Within PET-OMat-S (machine-learned potential), Al₂AsP [P4̄m2] is found to have a unit-cell volume (4 atoms) of 88.62 Å³. Ge3Si [P3m1] was studied in LDA, where its unit-cell volume equals 172.5 Å³ and its number of formula units Z equals 2. ScCaSb [I4/mmm] was studied in r2SCAN+rVV10, where its unit-cell volume (12 atoms) equals 328.2 Å³ and its volume per atom equals 27.35 Å³. Pd₃SrB [Pm3̄m] was studied in r2SCAN, where its unit-cell volume (5 atoms) equals 82.80 Å³ and its volume per atom equals 16.56 Å³. MoNa₄O₅ [C2/c] was studied in PBE, where its unit-cell volume equals 528.8 Å³ and its number of atoms in the cell equals 40. Within PBE+D3, ZnHg₄S₅ [R3m] is found to have a unit-cell volume (hexagonal axes, 30 atoms) of 740.8 Å³. Within r2SCAN+rVV10, Sn₂Cs₃I₂Br₅ [I4/mmm] is found to have a unit-cell volume of 1008 Å³ and a number of atoms in the cell of 24. Li₂SiN₂ [I4/mmm] was studied in PET-MAD-S 1.6 (machine-learned potential), where its unit-cell volume (Z = 2) equals 140.3 Å³.